Computed values

Within PBEsol on HSE06 bands, electron transport in 2H beta-gallium selenide (remark: Along at least one direction, the mobility isn't converged; The power factor isn't converged with the carriers' mesh of wavevectors) is found to have a m*<sub>cond</sub> ∥ a at T = 300 K of 0.28 m_0 and a c-axis conductivity mass at 300 K of 0.41 m_0. tetragonal Nb-Mo-Ni compound Nb<sub>6</sub>MoNi (I4/mmm) was studied in DFT (r2SCAN), where its mean Nb Bader volume equals 16.7 Å³, its mean Mo Bader volume equals 18.9 Å³ and its mean Ni Bader volume equals 15.7 Å³. monoclinic La-Pt-Au-Sn compound LaPtAuSn<sub>2</sub> (P2<sub>1</sub>/m) was studied in DFT (r2SCAN), where its resistivity–mean free path product along the worst axis equals 26.5 ×10⁻¹⁶ Ω m². Within r2SCAN with HSE06 band edges, oxygen incorporated on the selenium sublattice (OSe) in orthorhombic iron diselenide (remark: further charges may be stable) is found to have an emission FWHM at 300 K for hole capture in charge state -1 of 0.21 eV. tetragonal Sc-Ti-Co-Al compound ScTiCo<sub>4</sub>Al<sub>2</sub> (P4/mmm) was studied in DFT (r2SCAN), where its modulus of rigidity (G) equals 109 GPa, its modulus of elasticity in tension equals 261 GPa, its negative ratio of transverse to axial strain equals 0.20, its density ρ equals 6.21 g/cm³, its bulk modulus under hydrostatic loading equals 146 GPa and its universal anisotropy equals 0.07. Within DFT (r2SCAN), trigonal Ba-Ir-In compound Ba<sub>2</sub>IrIn<sub>6</sub> (P-3m1) is found to have a main component V<sub>zz</sub> of the EFG tensor at Ba of 0.63 ×10²¹ V/m², a quadrupole asymmetry parameter for barium of 0.00, a magnitude of C<sub>Q</sub>(Ba) of 3.60 MHz, a Ba NQR frequency ν<sub>NQR</sub> (highest line) of 1.80 MHz, a main component V<sub>zz</sub> of the EFG tensor at In of -15.8 ×10²¹ V/m² and a quadrupole asymmetry parameter for indium of 0.10. The carbon interstitial (C<sub>i</sub>) in tetragonal Sc<sub>5</sub>SiS<sub>4</sub> (I4/m) was studied in DFT (r2SCAN), where its C–host binding energy for a single guest atom equals -2.13 eV, its excess volume of the cell with one added C atom over the pristine cell equals 13.8 Å³ and its ΔM<sub>tot</sub> of the cell on adding one C atom equals 0.00 μ_B. hexagonal Mn<sub>3</sub>C<sub>6</sub>N<sub>8</sub>S<sub>3</sub> (P-6) was studied in r2SCAN+rVV10, where its energy gain of the lowest magnetic state found (collinear or noncollinear) over the trial's own order equals 11.5 meV per magnetic atom, its energy gain of noncollinear order at fixed geometry equals 12.7 meV per magnetic atom, its angle between the nearest non-collinear spins equals 120 deg, its energy lowering from the most stable collinear to a non-collinear spin structure equals 11.5 meV per magnetic atom, its energy gain of noncoplanar order over the lowest coplanar or collinear state equals 0.0 meV per magnetic atom and its ΔE = E(FM) − E(lowest order, noncollinear included) equals 131 meV per magnetic atom. Within r2SCAN+rVV10, monoclinic C<sub>6</sub>H<sub>8</sub>Cl<sub>2</sub>N<sub>4</sub> (C2/c) is found to have a main component V<sub>zz</sub> of the EFG tensor at Cl of 4.12 ×10²¹ V/m², a quadrupole asymmetry parameter for chlorine of 0.77, a magnitude of C<sub>Q</sub>(Cl) of 8.15 MHz and a Cl NQR frequency ν<sub>NQR</sub> (highest line) of 4.45 MHz. Within r2SCAN+rVV10, monoclinic TlAc<sub>4</sub>I<sub>5</sub> (thallium actinium iodide) (C2/m) is found to have a minimum thallium–actinium bond distance d<sub>min</sub> of 3.20 angstrom and a minimum actinium–iodine bond distance d<sub>min</sub> of 3.38 angstrom. Within DFT (r2SCAN), triclinic LiGeSe<sub>2</sub> (P-1) is found to have a mean Li Bader volume of 4.2 Å³, a mean Ge Bader volume of 16.4 Å³ and a mean Se Bader volume of 37.1 Å³. the LiTaO<sub>3</sub>(11-20) [R3c]/MgS(100) [Fm-3m] interface was studied in r2SCAN+rVV10, where its separation work equals 0.77 J m-2, its shortest nearest-neighbor distance across the interface equals 2.00 angstrom and its interface dipole barrier equals -0.63 eV. Within r2SCAN+rVV10, a (310)-oriented tetragonal ordered Mg<sub>0.8</sub>Cd<sub>0.2</sub>Se surface (I-4) is found to have a surface energy per unit area of 0.7 J m-2. Within r2SCAN+rVV10, amorphous (Al<sub>2</sub>O<sub>3</sub>)<sub>0.5</sub>(Sc<sub>2</sub>O<sub>3</sub>)<sub>0.318</sub>(SiO<sub>2</sub>)<sub>0.182</sub> (remark: a learned potential made the glass) is found to have a Cahill-Pohl minimum thermal conductivity at 300 K of 1.3 W/(m·K), a Cahill-Pohl lower limit to the thermal conductivity at high T of 1.6 W/(m·K), a v<sub>L</sub> of 7.18 km s⁻¹ and a transverse sound velocity of 3.89 km s⁻¹. Within DFT (r2SCAN), hexagonal chromium nitride (CrN) (P6<sub>3</sub>/mmc) is found to have an electron effective mass m* of 1.10 m_0. Within r2SCAN's bands fitted to HSE06's (with spin-orbit coupling), cubic TiPtSi (titanium platinum silicide) (F-43m) (temperature: 900, bands: hse06, carriers: holes, doping: 19) is found to have an energy gap E<sub>g</sub> of the band structure used, at the HSE06+SOC level of 1.56 eV. Cs2Rb2Cd4SbAs3 (I4mm) was studied in MACE-MPA-0 (machine-learned potential), where its formation energy per atom equals -0.4 eV atom⁻¹. rhombohedral Cu<sub>3</sub>Rh<sub>3</sub>S<sub>8</sub> (copper rhodium sulfide) (R-3m) was studied in DFT (r2SCAN), where its 3d orbital population per Cu atom (occupied states) equals 9.5, its centre of gravity of the occupied Cu 3d states with respect to the Fermi energy equals -2.93 eV, its 4d orbital population per Rh atom (occupied states) equals 7.8, its centre of gravity of the occupied Rh 4d states with respect to the Fermi energy equals -2.89 eV, its 3p orbital population per S atom (occupied states) equals 4.5 and its centre of gravity of the occupied S 3p states with respect to the Fermi energy equals -3.80 eV. the Li<sub>2</sub>S(111) [Fm-3m]/Mg<sub>2</sub>Sn(111) [Fm-3m] interface was studied in r2SCAN+rVV10, where its separation work equals 0.431 J m-2, its shortest nearest-neighbor distance across the interface equals 2.78 angstrom and its interface dipole barrier equals -1.29 eV. Ba2ZnO2Br2 (C2/m) (on the lattice of Sr2ZnO2Br2) was studied in DFT-PBEsol, where its lowest optical phonon frequency at Γ (imaginary shown as negative) equals 73.57 cm-1, its relative permittivity ε<sub>r</sub> (electronic contribution, averaged over directions) equals 4.258 and its direction-averaged n(0) equals 2.063. Within r2SCAN with spin–orbit coupling, holes in tetragonal yttrium tetraboride (YB<sub>4</sub>) (P4/mbm) (remark: The undoped crystal's own electrons and holes change the coefficient by 10 μV/K or more up to 10²¹ per cm³ at 300 K, up to 10²¹ at 600 K and up to 10²¹ at 900 K, and the second set's often at heavier doping and lower temperature too. Those values hang on the overlap, and on giving electrons and holes the same relaxation time. r2SCAN can close a real gap. HSE06 gives these bands no gap) is found to have a Seebeck coefficient at 600 K and a carrier concentration of 1e+18 cm⁻³ of 2 μV/K, a Seebeck coefficient at 600 K and a carrier concentration of 1e+19 cm⁻³ of 2 μV/K, a Seebeck coefficient at 600 K and a carrier concentration of 1e+20 cm⁻³ of 3 μV/K and a Seebeck coefficient at 600 K and a carrier concentration of 1e+21 cm⁻³ of 7 μV/K. P42/mnm MnF2(100) on P42/mnm SnO2(100), fit 2 was studied in r2SCAN+rVV10, where its separation work equals 2.22 J m-2, its shortest nearest-neighbor distance across the interface equals 2.02 angstrom and its interface dipole barrier equals -0.479 eV. Within DFT (r2SCAN), Hf6Ni16Si7 (Fm-3m) is found to have an rms atomic displacement of hafnium per Cartesian direction at 0 K of 0.029 angstrom, an rms atomic displacement of nickel per Cartesian direction at 0 K of 0.039 angstrom and an rms atomic displacement of silicon per Cartesian direction at 0 K of 0.045 angstrom. orthorhombic sodium magnesium fluoride (NaMgF<sub>3</sub>) (Pnma) (at 300 K) was studied in DFT (r2SCAN), where its third-order force as a percentage of the second-order force for classical thermal displacements equals 19, its four-phonon share of heat-carrying phonon scattering in per cent equals 21 and its coherences' conductivity κ<sub>C</sub> as a percentage of total lattice thermal conductivity equals 21. an In2Se3-oct/MoTe<sub>2</sub> heterobilayer was studied in r2SCAN+rVV10 (remark: unreliable, as it has next to no gap), where its E<sub>bind</sub> equals 15.78 meV Å⁻², its d<sub>int</sub> equals 3.647 angstrom and its interfacial dipole step ΔV equals 0.562 eV. Within r2SCAN+rVV10, Cu2CdIn2Se5 (Cm) is found to have a K/G of 3.02, a longitudinal elastic wave velocity (v<sub>l</sub>) of 3.94 km s⁻¹, a transverse speed of sound of 1.89 km s⁻¹, a Debye-averaged speed of sound of 2.13 km s⁻¹, a Θ<sub>D</sub> of 216 K and a minimum lattice thermal conductivity κ<sub>min</sub> of 0.50 W/(m·K). the BN(100) [F-43m]/CoAl<sub>2</sub>O<sub>4</sub>(100) [Fd-3m] interface was studied in r2SCAN+rVV10, where its separation work equals 4.27 J m-2, its shortest nearest-neighbor distance across the interface equals 1.43 angstrom and its interface dipole barrier equals 2.40 eV. Within hybrid DFT (HSE06), a (010)-oriented monoclinic Y<sub>6</sub>Sb<sub>5</sub>Se surface (C2/m) (6.4 Å film) is found to have a workfunction of 3.9 eV. InCrCl2F (P4/mmm) was studied in hybrid DFT (HSE06), where its theoretical minimum direct band gap equals 2.28 eV. Sc5Sn3 (P63/mcm) was studied in DFT (r2SCAN), where its formation energy per atom equals -0.8 eV atom⁻¹. AuAg4In (Cmmm) was studied in PET-OMat-S (machine-learned potential) (remark: without LO-TO splitting), where its highest phonon wavenumber at q = 0 (without LO–TO splitting) equals 145 cm-1. Na3La2ScTe6 (C2/m) was studied in r2SCAN+rVV10, where its distance to the convex hull equals 18 meV per atom, its cohesive energy E<sub>c</sub> equals 4.14 eV atom⁻¹, its density ρ equals 4.96 g/cm³ and its formation enthalpy with spin-orbit coupling equals -1.542 eV atom⁻¹.